Simulation summary

compound; space group; theory; remark; magnetic moment [μB/formula unit]
M'-GdO4Ta; -; TASK; other calculations of this phase find no net moment; 7.00
Cd2UO5; C2/c; r2SCAN; -; 0.00
As4OSSn6; No. 1; r2SCAN; -; 0.00
B7Fe8Li16NiO32; No. 5; HSE06; the magnetic order is undecided; 3.00
As2K2Si; No. 72; HSEsol; -; 0.00
CoFeMn2; No. 123; PBE; other calculations of this phase find no net moment; 6.99
O6V2Zn; No. 60; r2SCAN; -; 0.00
GeLi2Se3; No. 59; r2SCAN; -; 0.00
BrGeO3Sb; No. 160; r²SCAN+rVV10; -; 0.00
Ba2MnNpS5; No. 36; r²SCAN+rVV10; -; 0.00
Re7Si6U4; No. 229; r2SCAN; -; 2.36
Ag7F48HfMnV7; No. 12; r²SCANh; the magnetic order is undecided; 5.00